Computed values

We ran Boltzmann equation in PET-MAD, on a structure that the potential relaxed and DFT didn't on CsZnInTe$_{3}$ [P4$_{1}$2$_{1}$2] (temperature: 300) and found that its mean lattice thermal conductivity at 300 K by the Boltzmann equation in a learned potential is 0.85 W/(m K), its lattice thermal conductivity in its best direction at 300 K by the Boltzmann equation in a learned potential is 1.20 W/(m K), its lattice thermal conductivity in its worst direction at 300 K by the Boltzmann equation in a learned potential is 0.67 W/(m K), its ratio of the best direction's lattice thermal conductivity to the worst's at 300 K by the Boltzmann equation in a learned potential is 1.80, its mean lattice thermal conductivity with one isotope of each element at 300 K by the Boltzmann equation in a learned potential is 0.85 W/(m K) and its mean width of the phonons, as a share of their frequency, at 300 K by the Boltzmann equation in a learned potential is 1.82 %.
Experimentally, In2Te3 (α, sphalerite, F-43m) has a thermal conductivity of 1.12 W/(m K) (300 K, lattice part). When indium sesquitelluride [R3m] (temperature: 300) is calculated with Boltzmann equation in PET-MAD, on a structure that the potential relaxed and DFT didn't, the mean lattice thermal conductivity at 300 K by the Boltzmann equation in a learned potential is 1.14 W/(m K), the lattice thermal conductivity in its best direction at 300 K by the Boltzmann equation in a learned potential is 1.48 W/(m K), the lattice thermal conductivity in its worst direction at 300 K by the Boltzmann equation in a learned potential is 0.46 W/(m K), the ratio of the best direction's lattice thermal conductivity to the worst's at 300 K by the Boltzmann equation in a learned potential is 3.23, the mean lattice thermal conductivity with one isotope of each element at 300 K by the Boltzmann equation in a learned potential is 1.14 W/(m K) and the mean width of the phonons, as a share of their frequency, at 300 K by the Boltzmann equation in a learned potential is 4.35 %.